Simulation summary

Calculations on Heusler GaVMn2 (space group Fm-3m, No. 225) with r2SCAN+rVV10 yield a net moment per formula unit of 4.4 μB.
With r2SCANh, we obtain for Cs3AgCu2Te2S (space group Cmcm) a net moment per formula unit of 0.00 μB.
Calculations on AgPb11Sn4Te16 (space group I4/mmm) with DFT-PBEsol yield a net moment per formula unit of 0.00 μB.
Calculations on GeSiS4 (space group I-4) with DFT-r2SCAN yield a net moment per formula unit of 0.00 μB.
With DFT-r2SCAN, we obtain for ReMoHf (space group Imma, No. 74) a net moment per formula unit of 0.00 μB.
With r2SCAN+rVV10, we obtain for HfK2Cl6 (space group I4/m, No. 87) a net moment per formula unit of 0.00 μB.
Calculations on CaPO3F·2H2O (space group P-1) with HSE06+D3 yield a net moment per formula unit of 0.00 μB.
With r2SCAN+rVV10, we obtain for Al2CO5 (space group P-1, No. 2) a net moment per formula unit of 0.00 μB.
With DFT-r2SCAN, we obtain for SrLi3P2 (space group C2/m, No. 12) a net moment per formula unit of 0.00 μB.
Calculations on RhMnTi2 (space group Fm-3m, No. 225) with DFT-r2SCAN yield a net moment per formula unit of 0.00 μB.
With DFT-r2SCAN, we obtain for Al2TiSc (space group I4/mmm, No. 139) a net moment per formula unit of 1.70 μB.
With DFT-PBEsol, we obtain for Al16Pd3Y4 (space group P4/mmm, No. 123) a net moment per formula unit of 0.00 μB.
With r2SCAN+rVV10, we obtain for KSr(OH)Se·4H2O (space group P4mm, No. 99) a net moment per formula unit of 0.00 μB.
Calculations on TaHfGa2N5 (space group Pca2_1, No. 29) with DFT-r2SCAN yield a net moment per formula unit of 0.00 μB.
With r2SCAN+rVV10, we obtain for PuHI (space group P4/nmm, No. 129) a net moment per formula unit of 6.0 μB.
Calculations on MnScGe (space group P-62m, No. 189) with r2SCAN+rVV10 yield a net moment per formula unit of 0.00 μB.
With DFT-r2SCAN, we obtain for MgCsSb (space group P2_13, No. 198) a net moment per formula unit of 0.00 μB.
Calculations on Mn3CoN (space group Pm-3m) with DFT-r2SCAN yield a net moment per formula unit of 12.28 μB.
Calculations on NaTl2VSe4 (space group I-42m) with r2SCAN+rVV10 yield a net moment per formula unit of 0.00 μB.
Calculations on In2Se3 (space group P6_3mc, No. 186) with DFT-r2SCAN yield a net moment per formula unit of 0.00 μB.
With DFT-r2SCAN, we obtain for Os3Ge (space group P4/mmm) a net moment per formula unit of 0.00 μB.
With r2SCAN+U+rVV10, we obtain for AuCu2O4 (space group C2/c, No. 15) a net moment per formula unit of 0.00 μB.
Calculations on NbULiO6 (space group P2_1/c, No. 14) with r2SCAN+U yield a net moment per formula unit of 0.00 μB.
Calculations on VOBr (space group Pmmn, No. 59) with r2SCAN+rVV10 yield a net moment per formula unit of 0.00 μB.